First-principles data

crystal; space group; case; theory; remark; result
pyrochlore Lu2Sn2O7; -; free carriers (electrons); r2SCAN+SOC; -; "Seebeck coefficient at 300 K (doping 1e+18 per cm³) -353 μV/K; Seebeck coefficient at 300 K (doping 1e+19 per cm³) -168 μV/K; Seebeck coefficient at 300 K (doping 1e+20 per cm³) -48 μV/K"
a-FeZrBC (atomic ratio Fe:Zr:B:C = 65:15:11:9); -; -; r2SCAN; a learned potential made the glass; density 7.12 g/cm³
BaZn2; Imma; -; r2SCAN; -; "permittivity at 633 nm (ε1) -0.56; permittivity at 633 nm (ε2) 17"
Cs3AuPo; P63/m; -; r2SCAN+rVV10; -; states at the Fermi level 0.21 per eV per atom
Fm-3m Th(100)/Fd-3m Ge(100) interface; -; -; r2SCAN+rVV10; -; "shortest distance across 2.87 Å; interface dipole -1.04 eV"
ordered Sc0.75In0.25N; I4/mmm; under 1.5 GPa; r2SCAN; -; volume 11.7 Å³ per atom
VI2; Pnnm; -; r2SCAN+U+rVV10; -; lead of the best altermagnetic order over the best other -10.1 meV per magnetic atom
RuIrCu; P4/nmm; -; r2SCAN; -; "mean Bader charge (Ru) 0.15 e; mean Bader charge (Ir) -0.29 e; mean Bader charge (Cu) 0.14 e"
Sc4Pd3Zn; P4/mmm; (001)-oriented surface, Zn-terminated, with Sc beneath and, on the other side, Sc-terminated, with Pd, Sc, Pd, Sc and Pd beneath; r2SCAN; -; "mean surface energy 1.62 J/m²; mean tensile surface stress averaged over directions 1.6 N/m"
Ba5Sr2Mg; Pmc21; -; r2SCAN; -; "shear modulus 6.1 GPa; Young's modulus 15.1 GPa; Poisson ratio 0.24; density 3.15 g/cm³; hydrostatic bulk modulus 9.7 GPa; universal anisotropy index 0.86"
Ag2S; Cmcm; free carriers (electrons); HSE06+SOC; -; "highest power factor over relaxation time (300 K) 9.6 ×10¹⁰ W/(m K² s); highest power factor over relaxation time (600 K) 35 ×10¹⁰ W/(m K² s); highest power factor over relaxation time (900 K) 68 ×10¹⁰ W/(m K² s)"
C8H16Au2N8Zn; C2/m; -; r2SCAN+rVV10; -; "bulk over shear modulus 3.05; longitudinal sound speed 2.64 km/s; transverse sound speed 1.26 km/s; mean sound speed 1.42 km/s; Debye temperature 194 K; minimum lattice thermal conductivity 0.61 W/(m K)"